Task: estimate the r2SCAN meta-GGA result for rhombohedral caesium hexafluorobismuthate (R-3, No. 148).
Answer: electronic permittivity by r2SCAN 2.07

Q: What does r2SCAN meta-GGA give for rhombohedral InO6SbZn2 (R3, No. 146)?
A: The electronic permittivity by r2SCAN is 4.30.

Task: estimate the r2SCAN meta-GGA result for orthorhombic distrontium cerium oxide (Pbam, No. 55).
Answer: electronic permittivity by r2SCAN 4.08

Q: What does r2SCAN meta-GGA give for orthorhombic F2INaO (Cmc2_1, No. 36)?
A: The electronic permittivity by r2SCAN is 2.94.

Task: estimate the r2SCAN meta-GGA result for tetragonal CaLu2Se4 (I4_1/amd, No. 141).
Answer: electronic permittivity by r2SCAN 6.20

Q: What does r2SCAN meta-GGA give for NaLi2NbSe4 (C2)?
A: The electronic permittivity by r2SCAN is 7.13.

Q: What does r2SCAN meta-GGA give for triclinic As5K2S9Tl (P1, No. 1)?
A: The electronic permittivity by r2SCAN is 5.71.

Q: What does r2SCAN meta-GGA give for tetragonal AgFSrTe (P4/nmm, No. 129)?
A: The electronic permittivity by r2SCAN is 5.67.